{"compound": "KPrS2", "space_group": "R-3m", "system": "(10-14) slab, S-terminated, with KPr beneath", "method": "r2SCAN+rVV10", "outward relaxation of surface S atoms relative to the slab center [Å]": -0.02}
{"compound": "KYb(BH4)4", "space_group": "C2/c", "system": "(0 1 0) slab, terminated by 2 H, with 2 H, a half layer of H, 2 B and 2 H beneath", "method": "DFT (r2SCAN)", "outward relaxation of surface H atoms relative to the slab center [Å]": -0.06}
{"compound": "Ba8AgBi5", "space_group": "I-4", "system": "(1 0 0) slab, terminated by a half layer of AgBi, with 2 Ba beneath", "method": "r2SCAN+rVV10", "outward relaxation of surface Ag atoms relative to the slab center [Å]": -0.25, "outward relaxation of surface Bi atoms relative to the slab center [Å]": 0.01}
{"compound": "ZnTi6N4", "space_group": "Cmcm", "system": "(0 1 0) slab, terminated by 2 Ti, with Zn beneath", "method": "DFT (r2SCAN)", "outward relaxation of surface Ti atoms relative to the slab center [Å]": -0.22}
{"compound": "SrTe3O8", "space_group": "P4_2/m", "system": "(2 1 1) slab, terminated by a half layer of O, with Te (out of TeO), O (out of TeO), a half layer of O and SrO beneath", "method": "DFT (r2SCAN)", "outward relaxation of surface O atoms relative to the slab center [Å]": -0.07}
{"compound": "Co2Al2Si", "space_group": "P-3m1", "system": "(10-10) surface, ending in half a plane of Si over CoAl", "method": "DFT (r2SCAN)", "outward relaxation of surface Si atoms relative to the slab center [Å]": -0.20}
{"compound": "Zn5TeSe4", "space_group": "R3m", "system": "(11-20) slab, Zn5TeSe4-terminated, with Zn5TeSe4 beneath", "method": "DFT (r2SCAN)", "outward relaxation of surface Te atoms relative to the slab center [Å]": 0.48, "outward relaxation of surface Se atoms relative to the slab center [Å]": 0.06}
{"compound": "Nb4CuSi", "space_group": "P4/mcc", "system": "(1 0 0) slab, terminated by a half layer of Cu, with Nb beneath", "method": "DFT (r2SCAN)", "outward relaxation of surface Cu atoms relative to the slab center [Å]": 0.01}
{"compound": "Ti6O", "space_group": "P-31m", "system": "(0001) surface, ending in half a plane of O over 3 Ti", "method": "DFT (r2SCAN)", "outward relaxation of surface O atoms relative to the slab center [Å]": -0.26}
{"compound": "1T-ZrSe2", "space_group": "P-3m1", "system": "(0001) slab, Se-terminated, with Zr beneath", "method": "r2SCAN+rVV10", "outward relaxation of surface Se atoms relative to the slab center [Å]": 0.01}
{"compound": "SmPt2Si2", "space_group": "P4/nmm", "system": "(1 0 0) slab, SmPt2Si2-terminated, with SmPt2Si2 beneath", "method": "DFT (r2SCAN)", "outward relaxation of surface Sm atoms relative to the slab center [Å]": -0.11}
{"compound": "In4Se", "space_group": "I4/m", "system": "(1 0 0) slab, terminated by a half layer of Se, with In beneath", "method": "r2SCAN+rVV10", "outward relaxation of surface Se atoms relative to the slab center [Å]": -0.01}